Simulation summary

tetragonal Bi₅InSr₂ [No. 139]
functional: r²SCAN+rVV10
mean atomic volume: 31.1 Å³/atom

amorphous aluminum silicon oxide (Si/(Al+Si) = 0.33)
functional: r²SCAN+rVV10
remark: a learned potential made the glass
ρ: 2.842 g/cm³
Young's modulus E: 114.461 GPa
⟨CN_cation⟩: 4.277
average bond length: 1.747 Å
formation energy E_f: -3.102 eV atom⁻¹